Task: estimate the r2SCAN result for YMg11Au intermetallic in C2/m.
Answer: real dielectric function ε1(633 nm) -18 and dielectric loss factor ε″ at 633 nm wavelength 22

Q: What does PBEsol give for Nb4RuAlC2 (niobium ruthenium aluminum carbide) in P-6m2?
A: The density of states within about 0.2 eV of the Fermi energy is 0.482 states/eV per atom, the G_VRH is 107.8 GPa, the aggregate Young's modulus Y (VRH) is 277.8 GPa, the stiffness matrix element C11 is 369.9 GPa, the stiffness matrix element C12 is 155.0 GPa and the stiffness matrix element C13 is 135.3 GPa.